Simulation summary

Zr$_{3}$NbSn$_{2}$C$_{2}$ in P3m1 by DFT-r2SCAN → 400–700 nm absorption cross section per volume of a sphere in water in the small-particle limit 13 μm²/μm³, 700–1350 nm absorption cross section per volume of a sphere in water in the small-particle limit 6.6 μm²/μm³
CoAu$_{2}$AgIn in P3m1 by DFT-HSE06 → magnetic moment per atom 0.41 μB per atom
ZrS$_{2}$ in P6$_{3}$mc, native sulfur interstitial by r2SCAN+rVV10 with HSE06 band edges → zero-phonon line for hole capture in charge state +1 1.06 eV, E$_{rel}$ (h⁺ capture at q = +1) 0.84 eV, avg. phonon energy (h⁺ capture at q = +1) 21 meV, lower bound on the electron–phonon coupling strength (Huang–Rhys S) for hole capture at defect charge +1 40.9, classical energy barrier for hole capture by multiphonon emission at charge +1 0.01 eV
CuNbO$_{4}$ in P2/c by DFT-r2SCAN → shear modulus 66 GPa, Young's modulus of elasticity 170 GPa